Simulation summary

| Compound | Space group | Functional | Result |
|---|---|---|---|
| GeSiO₄ | C222₁ | r2SCAN | unit-cell volume 344.6 Å³; number of formula units Z 4 |
| Ni₂GeSi | Pmm2 | LDA | unit-cell volume (4 atoms) 46.69 Å³; volume per atom 11.67 Å³ |
| SiGe | P6₃/mmc | GFN1-xTB (tight binding) | unit-cell volume (4 atoms) 74.34 Å³ |
| L12 CrCo₃ | - | r2SCAN | unit-cell volume 43.29 Å³; number of formula units Z 1 |
| Li₂CaGeSe₄ | I-42m | r2SCAN | unit-cell volume (Z = 2) 370.6 Å³ |
| thortveitite-type Sc₂Ge₂O₇ | - | SevenNet-l3i5 (machine-learned potential) | unit-cell volume 283.0 Å³; number of formula units Z 2 |
| Ni₂Sn | P6₃/mmc | r2SCAN | unit-cell volume 81.54 Å³; number of formula units Z 2 |
| TaHf₂WO₈ | Cmm2 | PBEsol | unit-cell volume (24 atoms) 287.3 Å³; volume per atom 11.97 Å³ |